Calculations on UO₂ in Fm3̄m, no. 225 with r2SCAN+D3 (remark: in its own antiferromagnetic order) yield a net magnetic moment of 0.00 μB/formula unit. Calculations on SnAl₂O₄ in Ama2, no. 40 with r2SCAN yield a net magnetic moment of 0.00 μB/formula unit. With r2SCAN+rVV10, we obtain for SnPd₃Sr₃ in Cmcm, no. 63 a net magnetic moment of 0.00 μB/formula unit. With r2SCAN, we obtain for Sn₂Ni in I4/mcm, no. 140 a net magnetic moment of 0.00 μB/formula unit. Calculations on BiTi4S8 in C2 with r2SCAN yield a net magnetic moment of 0.00 μB/formula unit. Calculations on Re₃WS₆Te₂ in P3m1, no. 156 with PBEsol yield a net magnetic moment of 0.44 μB/formula unit. With r2SCAN+U, we obtain for FeHf2F11 in Ibam a net magnetic moment of 0.00 μB/formula unit. Calculations on Y2Co in I4/mcm with PBE yield a net magnetic moment of 0.00 μB/formula unit. With r2SCAN, we obtain for Ti₄BBi₂ in I4/m, no. 87 a net magnetic moment of 0.00 μB/formula unit. With r2SCAN+U, we obtain for NiLa₂O₄ in Cmce, no. 64 a net magnetic moment of 0.00 μB/formula unit. Calculations on NbLi₂Na₂O₄ in P2/c, no. 13 with r2SCAN yield a net magnetic moment of 0.00 μB/formula unit. With r2SCAN, we obtain for NiFeSb₂ in P3̄m1, no. 164 a net magnetic moment of 0.00 μB/formula unit.